| Crystal | Space group | Theory | Remark | Total magnetic moment [μB/formula unit] |
|---|---|---|---|---|
| CaMgCoGa2 | P4/mmm | DFT-PBEsol | - | 0.22 |
| hexagonal Ce$_2$Ta$_3$V$_3$S$_{12}$ | P$\bar{6}$2m | DFT (r2SCAN) | - | 2.07 |
| monoclinic AgNiPd$_2$O$_6$ | C2/m | DFT (r2SCAN) | - | 0.00 |
| β-FeSe | P4/nmm | DFT (r2SCAN) | in its own antiferromagnetic order | 0.00 |
| tetragonal TiBeC | P4/nmm | DFT (r2SCAN) | - | 0.00 |
| monoclinic VSiO$_3$ | C2/c | r²SCAN+U | - | 0.00 |